Calculations on chalcopyrite ZnGeAs₂ with vdW-DF3-opt2 yield a cell volume of 367.2 Å³ and a number of formula units Z of 4. Calculations on Hg₂CdZnTe₄ in R3m with r²SCAN+rVV10 yield a cell volume (hexagonal axes) of 792.0 Å³ and a number of formula units Z of 3.